Computed values

Calculations on orthorhombic ReCo2B4 in Immm, no. 71 with DFT (r2SCAN) yield a calculated energy band gap of 0.00 eV.
Calculations on orthorhombic RhAsS in Pca21, no. 29 with HISS yield a calculated direct gap Eg,dir of 2.759 eV.
With DFT (r2SCAN), we obtain for orthorhombic NdNiGe2 in Cmcm, no. 63 a Ni–Ge nearest-neighbor distance of 2.32 Å and a Nd–Ge nearest-neighbor distance of 3.16 Å.
With r2SCAN with HSE06's shift, we obtain for a-HfO2-TiO2-ZrO2-Al2O3 (24 mol% TiO2, 10.4 mol% ZrO2 and 4.2 mol% Al2O3, balance HfO2) (remark: a learned potential made the glass) a calculated Tauc band gap of 4.322 eV and a refractive index n at λ = 633 nm of 2.160.
With r2SCAN + SOC, we obtain for Cd2Sn2Sb3As in C2 (remark: The undoped crystal's own electrons and holes change the coefficient by 10 μV/K or more up to 10¹⁹ per cm³ at 300 K, up to 10¹⁹ at 600 K and up to 10²⁰ at 900 K, and the second set's often at heavier doping and lower temperature too. Those values, of which some even have their sign reversed, hang on the gap, and on giving electrons and holes the same relaxation time. r2SCAN usually makes a gap too narrow. HSE06 gives these bands a gap of 0.04 eV) an intrinsic electrical conductivity divided by the relaxation time at 300 K of 0.40 ×10¹⁸ per Ω m s, an intrinsic electrical conductivity divided by the relaxation time at 600 K of 1.2 ×10¹⁸ per Ω m s and an intrinsic electrical conductivity divided by the relaxation time at 900 K of 2.6 ×10¹⁸ per Ω m s.
With PBE+D3, we obtain for rocksalt YbAs an elastic modulus C33 of 169 GPa, an elastic modulus C44 of 16.7 GPa and an elastic modulus C66 of 16.7 GPa. When it is measured, the C44 is 47 GPa (NaCl structure, single crystal, Brillouin scattering).
With DFT (r2SCAN), we obtain for the 119Sn Mössbauer spectrum of Y3Al3Sn2 in Cmcm an isomer shift (IS) at the Sn site relative to CaSnO3 or SnO2 of 1.76 mm/s, a nuclear quadrupole splitting of Sn of -0.66 mm/s, a Vzz(Sn) of 7.83 ×10²¹ V/m² and a Sn quadrupolar asymmetry parameter ηQ of 0.26.
With DFT (r2SCAN), we obtain for orthorhombic Li2In in Cmcm, no. 63 a mean Bader atomic volume of lithium of 4.1 Å^3 and a mean Bader atomic volume of indium of 47.6 Å^3.